tetragonal Sc8GaC4 [I4/m]
functional: r²SCAN
energy above hull: 110 meV/atom
cohesive energy: 5.61 eV/atom
states at Fermi level: 0.57 per eV per atom
unenhanced Sommerfeld coefficient: 17.6 mJ/(mol K²)
density: 3.58 g/cm³

Mo2Ru6B [Fm-3m]
functional: r²SCAN
energy above hull: 59 meV/atom
cohesive energy: 6.22 eV/atom
states at Fermi level: 0.50 per eV per atom
unenhanced Sommerfeld coefficient: 10.71 mJ/(mol K²)
density: 11.23 g/cm³

Y3GeC [Pnma]
functional: r²SCAN
energy above hull: 14 meV/atom
cohesive energy: 5.47 eV/atom
states at Fermi level: 0.45 per eV per atom
unenhanced Sommerfeld coefficient: 5.35 mJ/(mol K²)
density: 5.22 g/cm³

rhombohedral MgRh2Bi4 [R-3m]
functional: r²SCAN+rVV10
energy above hull: 54 meV/atom
cohesive energy: 3.59 eV/atom
states at Fermi level: 0.45 per eV per atom
unenhanced Sommerfeld coefficient: 7.35 mJ/(mol K²)
density: 10.51 g/cm³
formation energy with spin-orbit coupling: -0.168 eV/atom

orthorhombic Ba4AuAsO [Cmcm]
functional: r²SCAN+rVV10
energy above hull: 54 meV/atom
cohesive energy: 4.14 eV/atom
states at Fermi level: 0.32 per eV per atom
unenhanced Sommerfeld coefficient: 5.25 mJ/(mol K²)
density: 6.11 g/cm³
formation energy with spin-orbit coupling: -1.482 eV/atom

tetragonal TiAlGe [P4/nmm]
functional: r²SCAN
energy above hull: 49 meV/atom
cohesive energy: 4.50 eV/atom
states at Fermi level: 0.49 per eV per atom
unenhanced Sommerfeld coefficient: 3.45 mJ/(mol K²)
density: 4.91 g/cm³

Ca2Au3AlGe4 [P-4m2]
functional: r²SCAN
energy above hull: 86 meV/atom
cohesive energy: 3.83 eV/atom
states at Fermi level: 0.23 per eV per atom
unenhanced Sommerfeld coefficient: 5.5 mJ/(mol K²)
density: 8.16 g/cm³
formation energy with spin-orbit coupling: -0.489 eV/atom

monoclinic MgPd8In2 [C2/m]
functional: r²SCAN
energy above hull: 46 meV/atom
cohesive energy: 4.05 eV/atom
states at Fermi level: 0.35 per eV per atom
unenhanced Sommerfeld coefficient: 9.0 mJ/(mol K²)
density: 10.49 g/cm³